thortveitite-type Sc$_2$Ge$_2$O$_7$, Sb$_{Ge}$ by r2SCAN with HSE06 band edges (remark: The perfect crystal gains by a distortion that a defect or a carrier set off in another calculation, so it is probably unstable at 0 K, and these numbers are for the undistorted form) -> transition level above valence band (+1/-1) 3.68 eV, transition level below conduction band (+1/-1) 2.65 eV
Sn6As2TeS3 (C2/m) by r2SCAN+rVV10 -> interband ε2 (3 eV) 21, interband ε2 (5 eV) 5.6